Simulation summary

TiNb3B4 [Pmm2] by PET-OMAD-S (machine-learned potential) → volume of the unit cell (Z = 1) 88.11 Å³, volume per atom 11.01 Å³
cation-ordered rock-salt lithium orthoniobate by SevenNet-0 (machine-learned potential) → volume of the unit cell 620.7 Å³, number of atoms in the cell 64